Calculations on a film of barium titanate (100) [P4mm] on hafnium oxide (001) [P4₂/nmc] with r²SCAN+rVV10 yield an interface separation energy of 1.51 J m-2 and a shortest distance across the interface of 1.94 Å.
With r²SCAN, we obtain for Sc₂NiZn (P4/mmm) a Sc–Ni nearest-neighbor distance of 2.74 Å and a Sc–Zn nearest-neighbor distance of 2.88 Å.
With MACE-MPA-0 (machine-learned potential), we obtain for Hf₂BSe (R3m) a lowest q = 0 optical phonon frequency ν_opt (minus sign if imaginary) of 106.4 cm^-1.
Calculations on a selenium vacancy in Cd₄SeS₃ (Pmn2₁) (at the chemical potential limit most favorable to the defect) with r²SCAN+rVV10 with HSE06 band edges (remark: further charges may be stable) yield a defect formation energy at mid-gap of 1.26 eV.